Simulation summary

compound  symmetry  case  method  remark  result
CdAsP  Pna2_1  -  r2SCAN  -  D_calc 4.73 g/cm³; E_coh per atom 2.59 eV/atom
melilite-type ZnBa2Ge2OS6  -  electrons  r2SCAN with spin–orbit coupling  -  Seebeck coefficient S at T = 900 K and doping concentration 1e+18 cm⁻³ -501 uV/K; Seebeck coefficient S at T = 900 K and doping concentration 1e+19 cm⁻³ -307 uV/K; Seebeck coefficient S at T = 900 K and doping concentration 1e+20 cm⁻³ -148 uV/K
TmMn6Ga2Sn4  P6/mmm  119Sn Mössbauer spectrum  r2SCAN  -  average Mössbauer isomer shift (IS) referenced to CaSnO3 or SnO2 1.98 mm/s
MoCrLaCaO6  Pc  -  r2SCAN+U  -  absolute value of eQV_zz/h at the lanthanum nucleus 49.8 MHz; frequency of the uppermost La NQR line 10.1 MHz; principal EFG component V_zz at the Cr site -2.30 ×10²¹ V/m²; electric field gradient asymmetry η at the chromium nucleus 0.67; absolute value of eQV_zz/h at the chromium nucleus 8.36 MHz; frequency of the uppermost Cr NQR line 4.48 MHz
yttrium indium oxide (YInO3)  Cm  -  WC  doubtful: it includes the strain energy of another functional's geometry  alloy formation enthalpy from the C2/m parent compounds Y2O3 and In2O3 16.68 meV/atom
BPS3  R-3  -  r2SCAN+rVV10  -  mean atomic volume 19.1 A^3/atom
zirconium tungsten carbide (ZrWC2)  P6_3/mmc  -  r2SCAN  -  D_calc 10.88 g/cm³; E_coh per atom 7.79 eV/atom; electronic density of states at the Fermi level N(E_F) 0.028 per eV per atom
V4NiGaC2  P-6m2  -  r2SCAN  -  hydrostatic bulk modulus 208 GPa
sodium thulium sulfide (NaTmS2)  R-3m  -  r2SCAN  -  frequency of the most intense IR-active phonon 191 1/cm; infrared intensity I_IR of the strongest IR-active phonon 1095 km/mol; total infrared intensity 1436 km/mol; frequency of the highest polar LO mode 314 1/cm
gadolinium rhodium aluminum germanide (Gd3RhAl3Ge2)  P-62m  -  r2SCAN  -  absolute value of eQV_zz/h at the germanium nucleus 50.3 MHz; frequency of the uppermost Ge NQR line 8.38 MHz
Nb-Mo-Ru compound Nb14MoRu  Cmmm  -  r2SCAN  -  unscreened intraband plasma energy 6.10 eV; smallest principal Drude plasma energy ħω_p 5.09 eV; lowest plasmon frequency 10.75 eV; plasmonic FOM (−Re ε/Im ε) at 633 nm 0.21; solar absorptivity of the opaque material 31 %; visible light transmission (VLT) through a 10 nm film 17 %
Y-Pt-Al compound Y2PtAl  P2_1/m  -  r2SCAN  -  ⟨q_Bader⟩(Y) 1.60 e; ⟨q_Bader⟩(Pt) -2.83 e; ⟨q_Bader⟩(Al) -0.37 e